* BaPd2Zn3 (P6/mmm): r²SCAN+rVV10 compression modulus 84 GPa
* Mn3Cr2O8 (C2/m): r²SCAN+U compression modulus 137 GPa
* MoGeAs (C2/m): r2SCAN compression modulus 151 GPa
* Sc6Hf21C25 (R-3m): PBEsol compression modulus 210 GPa
* Cu2ZnGeSe2S2 (Pmn2_1): r2SCAN compression modulus 74 GPa
* Co4Ga3Pb (R-3m): PBEsol compression modulus 142 GPa
* AuInSn2 (P4mm): PBEsol compression modulus 64 GPa
* SrCa2Zn2 (Cmmm): PBEsol compression modulus 26 GPa
* ordered Ga0.5Al0.5Sb (P3m1): PET-OMAD-S (machine-learned potential) compression modulus 49 GPa
* Pd2AuAl3 (P4/mmm): PBEsol compression modulus 161 GPa
* YAg2Ga2 (I4/mmm): r2SCAN compression modulus 91 GPa
* SrAuZn2Sn (I4mm): r2SCAN compression modulus 64 GPa
* Ti2VSi3 (Amm2): PET-OMat-S (machine-learned potential) compression modulus 145 GPa
* C6H8Cl2N4S2 (P2_1/c): r²SCAN+rVV10 compression modulus 18 GPa
* Ag6AlSn (P4/mmm): r2SCAN compression modulus 97 GPa
* Mg2Fe3In (R-3m): PBEsol compression modulus 96 GPa